Calculated properties

Crystal; Space group; Method; Remark; Result
Ga4S4TeSe; No. 44; PET-OMat-S (machine-learned potential); -; "volume of the unit cell 529.2 Å³; number of formula units Z 2; volume per atom 26.46 Å³"
Ga7P5As2; R3m; GAM; -; "volume of the unit cell (hexagonal axes) 920.8 Å³; number of formula units Z 3; volume per atom 21.92 Å³"
PtAs2O6; P-31m; r²SCAN; -; "volume of the unit cell 96.75 Å³; number of atoms in the cell 9"
Mg2LiTlSe4; No. 8; GGA-PBEsol; -; "volume of the unit cell 422.9 Å³; number of formula units Z 2"
D019 lanthanum trialuminide; -; GGA-PBE; -; "volume of the unit cell 179.1 Å³; number of atoms in the cell 8"
RbSrSb; No. 129; PET-OMat-S (machine-learned potential); -; "volume of the unit cell 279.7 Å³; number of atoms in the cell 6"
Sc15In32AlO72; No. 143; r²SCAN; -; volume of the unit cell (Z = 1) 1481 Å³
TaWCo4; No. 186; r2SCAN+rVV10; -; volume of the unit cell (Z = 2) 143.0 Å³
Ca3Zn5Ge; No. 46; GGA-PBEsol; -; volume of the unit cell (Z = 4) 719.3 Å³
Hf2S3Te; No. 156; PBE+D3(BJ); -; "volume of the unit cell 138.1 Å³; number of formula units Z 1"
PbBr3; No. 12; rVV10; -; volume of the unit cell (Z = 4) 547.7 Å³
NbSiC2; No. 160; GGA-PBE; -; "volume of the unit cell (hexagonal axes) 148.8 Å³; number of formula units Z 3; volume per atom 12.40 Å³"
TaV2Ga; P4/mmm; r²SCAN; -; volume of the unit cell (Z = 1) 60.88 Å³
InGaO3; No. 221; GGA-PBE; -; "volume of the unit cell 57.20 Å³; number of formula units Z 1"
Zr32N43; No. 12; r²SCAN; -; volume of the unit cell (Z = 2) 2002 Å³
OH3Br; No. 160; GGA-PBE; -; volume of the unit cell (hexagonal axes, 15 atoms) 252.8 Å³
Ru3IrGeSi3; No. 146; r²SCAN; -; "volume of the unit cell (hexagonal axes, 24 atoms) 323.8 Å³; volume per atom 13.49 Å³"
zinc germanium nitride (ZnGeN2); No. 194; N12; doubtful: the cell isn't fully relaxed; "volume of the unit cell 105.8 Å³; number of formula units Z 2"
Y3AgN; No. 74; r²SCAN; -; "volume of the unit cell 433.2 Å³; number of atoms in the cell 20; volume per atom 21.66 Å³"
LiMoOsAl; No. 216; MS0; -; volume of the unit cell (16 atoms) 217.4 Å³
MoIr; No. 123; r²SCAN; -; "volume of the unit cell 29.51 Å³; number of atoms in the cell 2"
Ir4Sb4TeS3; No. 146; GGA-PBEsol; -; "volume of the unit cell (hexagonal axes) 692.3 Å³; number of formula units Z 3"
Ba3Nb16O23; No. 65; r²SCAN; -; "volume of the unit cell (84 atoms) 1091 Å³; volume per atom 12.99 Å³"
Sr2HfZrO6; P4/mmm; GGA-PBEsol; -; "volume of the unit cell 139.3 Å³; number of atoms in the cell 10; volume per atom 13.93 Å³"
Nb3Mo3SnGe; No. 146; vdW-DF3-opt1; -; volume of the unit cell (hexagonal axes, 24 atoms) 396.2 Å³
LiSnMoF6; No. 8; r²SCAN; -; "volume of the unit cell 267.3 Å³; number of formula units Z 2"
barium titanate (BaTiO3); No. 38; MACE-MPA-0 (machine-learned potential); -; volume of the unit cell (10 atoms) 134.9 Å³
TiNb8; No. 12; GGA-PBEsol; -; volume of the unit cell (Z = 2) 312.1 Å³
Cu2HgGeS2Te2; No. 5; GGA-PBEsol; -; volume of the unit cell (Z = 2) 376.0 Å³
Ba6BiB3S12; No. 14; HSEsol; -; volume of the unit cell (88 atoms) 2186 Å³
O1-nickel dioxide; -; vdW-DF; -; volume of the unit cell (3 atoms) 31.88 Å³
RbOsOBr4; No. 12; rev-vdW-DF2; -; "volume of the unit cell 365.8 Å³; number of atoms in the cell 14"